{"compound": "sodium lithium niobium selenide (NaLi₂NbSe₄)", "space_group": "P1̄", "method": "r2SCAN+rVV10, an upper bound", "depth of the polar well [meV per atom]": 0.0, "barrier to reversing the polarisation [meV per atom]": 0.0}
{"compound": "intermetallic CuIr", "space_group": "P4/mmm", "method": "DFT (PBEsol)", "remark": "without LO-TO splitting", "top optical phonon [cm⁻¹]": 252}
{"compound": "zinc beryllium aluminum fluoride (ZnBeAlF₇)", "space_group": "P2₁/m", "method": "r2SCAN meta-GGA", "calculated band gap [eV]": 6.7}
{"compound": "scandium indium nitride (Sc₅InN₆)", "space_group": "P3̄m1", "method": "MACE-MPA-0 (machine-learned potential)", "shear modulus (Hill average) [GPa]": 132.5, "Young's modulus (Hill average) [GPa]": 320.8, "elastic constant C11 [GPa]": 395.4, "elastic constant C12 [GPa]": 100.4, "elastic constant C13 [GPa]": 80.77, "elastic constant C33 [GPa]": 350.4}
{"compound": "LaSF", "space_group": "P4/nmm", "system": "-1.5% biaxial strain in the (001) plane", "method": "DFT (PBEsol)", "lattice constant a [Å]": 3.941, "lattice constant c [Å]": 7.008, "density [g/cm³]": 5.795, "mean distance to the nearest neighbour [Å]": 2.670, "shortest distance from F to its first shell of neighbours [Å]": 2.547, "longest distance from F to its first shell of neighbours [Å]": 3.161, "experiment": "unstrained LaSF (PbFCl type, P4/nmm): a = 4.04 Å (X-ray powder diffraction); unstrained LaSF (tetragonal PbFCl type, P4/nmm): density = 5.54 g/cm³ (X-ray density)"}
{"compound": "intermetallic TiRu₃Nb₂", "space_group": "P3̄m1", "method": "MACE-MPA-0 (machine-learned potential)", "remark": "without LO-TO splitting", "top optical phonon [cm⁻¹]": 201}
{"compound": "titanium tantalum germanide (TiTaGe₂)", "space_group": "P4mm", "method": "PET-MAD-S 1.6 (machine-learned potential)", "lowest optical phonon at the zone centre (negative if imaginary) [cm⁻¹]": 112.6}
{"compound": "cesium silver palladium telluride (CsAgPdTe₂)", "space_group": "P2/m", "method": "r2SCAN meta-GGA", "calculated least direct gap [eV]": 0.33}